DFT results

With r2SCAN, we obtain for Au₄ZnBi in P4/mmm an energy of formation of 0.00 eV/atom.

With r2SCAN+rVV10, we obtain for C₁₅H₁₁IO₄ in P1̄ an energy of formation of -0.18 eV/atom.

With r2SCAN, we obtain for Fe₃Pt₄Ag in P4/mmm an energy of formation of -0.27 eV/atom.

With PBEsol, we obtain for NbNiSi in P4/nmm an energy of formation of -0.76 eV/atom.

Calculations on V₂Ru₃ in I4/mmm with r2SCAN yield an energy of formation of -0.24 eV/atom.

Calculations on luberoite (Pt₅Se₄) with r2SCAN yield an energy of formation of -0.38 eV/atom. In experiments on it, the formation enthalpy is -265.4 kJ/mol (298 K).

With HSE06, we obtain for Y₂GeS in R3̄m an energy of formation of -1.66 eV/atom.

Calculations on ordered CuIn₀.₅Ga₀.₅Se₀.₅S₁.₅ in Cm with LDA (remark: doubtful: it includes the strain energy of another functional's geometry) yield an energy of formation of -0.56 eV/atom.

Calculations on Fe₂Ir in Cmcm with r2SCAN yield an energy of formation of -0.16 eV/atom.

Calculations on K₆O₃Cl in P2₁/m with r2SCAN+rVV10 yield an energy of formation of -1.37 eV/atom.

Calculations on Ga₃SbS₃ in Cm with r2SCAN yield an energy of formation of -0.59 eV/atom.

With r2SCAN, we obtain for CuGa in Pnma an energy of formation of -0.05 eV/atom.